Calculated properties

K<sub>2</sub>Pb<sub>2</sub>O<sub>3</sub> [I2<sub>1</sub>3, No. 199] by r2SCAN+rVV10 => cell volume V 581.8 Å³, number of formula units Z 4
ordered Ge<sub>0.75</sub>Si<sub>0.25</sub> [P-4m2, No. 115] by LDA => unit-cell volume 169.6 Å³, number of atoms in the cell 8
Ni<sub>4</sub>AgS<sub>8</sub> [F-43m, No. 216] by PBEsol => unit cell volume 876.3 Å³, number of atoms in the cell 52, volume per atom 16.85 Å³
A15 Ti<sub>3</sub>Ir by r2SCAN => conventional cell volume 124.7 Å³, number of formula units Z 2
IrRu<sub>8</sub> [I4/mmm, No. 139] by HSE06 => volume of the conventional unit cell (18 atoms) 240.0 Å³
TmNiP [P63/mmc] by r2SCAN => unit cell volume 193.3 Å³, number of formula units Z 4, volume per atom 16.11 Å³
AgAlTe2 [I-42d] by r2SCAN => unit-cell volume (Z = 4) 493.1 Å³
α-MoSi2 [I4/mmm] by LDA => volume of the conventional unit cell 78.50 Å³, number of formula units Z 2
FePd (iron palladium) [P6<sub>3</sub>/mmc, No. 194] by EAM (force field) => cell volume V (Z = 2) 53.23 Å³, volume per atom 13.31 Å³
Ca4AgCuN2 [Amm2] by MACE-MPA-0 (machine-learned potential) => cell volume V 323.5 Å³, number of formula units Z 2
GaAlIn2As2PSb [Pm] by PBEsol => unit-cell volume (8 atoms) 209.6 Å³
YTi<sub>2</sub>Ni<sub>9</sub> [P4/mmm, No. 123] by r2SCAN => unit-cell volume 146.5 Å³, number of atoms in the cell 12
Ca4As2BrI [R-3m] by PBEsol => cell volume V (hexagonal axes) 687.9 Å³, number of atoms in the cell 24
HfZr<sub>2</sub>TiN<sub>2</sub> [Pm, No. 6] by SevenNet-l3i5 (machine-learned potential) => unit-cell volume 91.33 Å³, number of formula units Z 1
V<sub>4</sub>Fe<sub>5</sub>CoAl<sub>2</sub> [I4/mmm, No. 139] by r2SCAN (remark: doubtful) => unit cell volume (24 atoms) 279.5 Å³
VMoN [P4/nmm, No. 129] by r2SCAN+SOC => volume of the conventional unit cell 66.08 Å³, number of atoms in the cell 6, volume per atom 11.01 Å³
KCaClBr<sub>2</sub> [Cmcm, No. 63] by r2SCAN => cell volume 613.1 Å³, number of atoms in the cell 20, volume per atom 30.66 Å³
GdOs<sub>2</sub>Si<sub>2</sub> [I4/mmm, No. 139] by MACE-MPA-0 (machine-learned potential) => unit-cell volume 172.0 Å³, number of atoms in the cell 10, volume per atom 17.20 Å³
EuSb2O4I [P4/mmm] by PBEsol => volume of the unit cell 137.5 Å³, number of formula units Z 1
Ga2SeS [P3m1] by PBE+D3(BJ) => volume of the conventional unit cell 183.8 Å³, number of formula units Z 2
PbTe (lead monotelluride) [P6<sub>3</sub>/mmc, No. 194] by PBEsol => unit cell volume 135.7 Å³, number of formula units Z 2
HfFe<sub>2</sub> [Fd-3m, No. 227] by PBEsol => unit-cell volume 326.2 Å³, number of formula units Z 8
HfNiRhIn [F-43m, No. 216] by HSE06 => cell volume 257.1 Å³, number of formula units Z 4, volume per atom 16.07 Å³
CsNiO<sub>2</sub> [Cmce, No. 64] by r2SCAN+U => unit cell volume (Z = 32) 2810 Å³, volume per atom 21.95 Å³